r2SCAN run on Ba3 F16 Mg4 Sr1 (space group Cm) (remark: signs depend on the cell's orientation) finished: electrons' part of the Pockels coefficient (r31) = -0.01 pm/V, electrons' part of the Pockels coefficient (r13) = 0.00 pm/V, electrons' part of the Pockels coefficient (r23) = -0.01 pm/V, electrons' part of the Pockels coefficient (r62) = 0.06 pm/V, electrons' part of the Pockels coefficient (r33) = 0.03 pm/V, electrons' part of the Pockels coefficient (r11) = -0.02 pm/V